DFT results

crystal  symmetry  system  functional  remark  result
Bi2O3  P-421c  bismuth-site lead, in the growth that favours it most  r²SCAN with HSE06 band edges  -  formation energy E_f of the defect with charge +1 for a Fermi level at the top of the valence band -0.07 eV; formation energy E_f of the defect with charge 0 for a Fermi level at the top of the valence band 1.17 eV; formation energy E_f of the defect with charge -1 for a Fermi level at the top of the valence band 2.14 eV
fcc Rh (110)/orthorhombic AlInN2 (100) [wurtzite (11-20)] junction  -  -  r²SCAN+rVV10  -  shortest interatomic distance across the interface 1.89 Å; interface dipole barrier 0.473 eV
K3BAs2  C2/c  boron-site beryllium  r²SCAN+rVV10 with HSE06 band edges  further charges may be stable  no. of unpaired e⁻ (charge 0) 1; no. of unpaired e⁻ (charge -1) 0.00
La2O2(CO3)  Ama2  -  HSE06  -  theoretical band-gap energy 5.49 eV
AlTaO4  Cmmm  -  HSE06  -  lowest zone-center optical phonon frequency (negative if imaginary) 111.6 1/cm
Ru3Ni3Ge2Si2  Cm  -  r²SCAN  -  shortest Ru–X distance (X in the first shell) 2.392 Å; longest Ru–X distance (X = first-shell neighbor) 3.227 Å
Ni2Zn3Si  Fd-3m  -  r²SCAN  -  rms electron velocity at the Fermi level 6.12 10⁵ m/s; ħω_p,a 4.85 eV; ħω_p,b 4.85 eV; ωp,c 4.85 eV
Ta2Pt9Ag  P4/mmm  -  r²SCAN  -  electronic density of states N(EF) with SO coupling 0.44 per eV per atom
LiSrTa2O6F  Imma  -  HSE06  -  theoretical min. direct gap 5.62 eV; theoretical band gap including spin-orbit coupling 5.22 eV; theoretical lowest direct bandgap including spin-orbit interaction 5.45 eV
BaMgAu2  R-3m  -  HSE06  -  lowest zone-center optical phonon frequency (negative if imaginary) 64.61 1/cm
P42/mnm CrO2(101) on P63mc BeO(10-10)  -  -  r²SCAN+rVV10  -  shortest interatomic distance across the interface 1.62 Å; interface dipole barrier -0.67 eV
Ba2TiS2Te2  I4/mmm  -  PBEsol  -  bulk elastic modulus 50 GPa